Simulation summary

crystal & space group & method & result \\
\hline
Ag$_{2}$Au$_{3}$ & P4/m, #83 & r2SCAN, quasi-harmonic to first order, at constant pressure, with the electrons' part, if any & r2SCAN isobaric heat capacity at room temperature 129.5 J/(mol K) \\
TaNb$_{2}$Si$_{2}$ & P4/mbm, #127 & PBEsol+DMFT & Sommerfeld coefficient γ 8.430 mJ/(mol K²) \\
NbMo$_{5}$ & P$\bar{3}$m1, #164 & PBEsol+DMFT & Sommerfeld coefficient γ 8.592 mJ/(mol K²) \\
TiPtAu & I4mm, #107 & PBEsol+DMFT & Sommerfeld coefficient γ 3.669 mJ/(mol K²) \\
Y2HfN3 & Immm & r2SCAN, harmonic & r2SCAN phonon entropy S$_{ph}$(298 K) 126.0 J/(mol K); highest optical phonon frequency at the Gamma point calculated with r2SCAN without LO/TO splitting 524 cm⁻¹; largest imaginary phonon frequency (r2SCAN, given as negative, 0 if none) 0 cm⁻¹; softest optical mode frequency at the Γ point (r2SCAN, negative for an unstable mode) 124 cm⁻¹; ⟨ω$_{ph}$⟩ (r2SCAN) 312 cm⁻¹; DFT-r2SCAN zero point energy 58.0 meV per atom \\
La$_{2}$CuAu & P2$_{1}$/m, #11 & r2SCAN meta-GGA & distance to the convex hull 18 meV per atom; cohesion energy 4.31 eV/atom; total density of states (TDOS) at E$_{F}$ 0.65 per eV per atom; unrenormalised electronic heat capacity coefficient 6.12 mJ/(mol K²); ρ 8.43 g/cm³; E$_{form}$ (SOC) -0.536 eV/atom \\
ScPd$_{2}$Zn$_{2}$ & C2/m, #12 & r2SCAN meta-GGA & distance to the convex hull 34 meV per atom; cohesion energy 3.68 eV/atom; total density of states (TDOS) at E$_{F}$ 0.37 per eV per atom; unrenormalised electronic heat capacity coefficient 4.40 mJ/(mol K²); ρ 8.15 g/cm³ \\
Nb4Se3S5 & Cm & PBEsol+DMFT & Sommerfeld coefficient γ 17.53 mJ/(mol K²) \\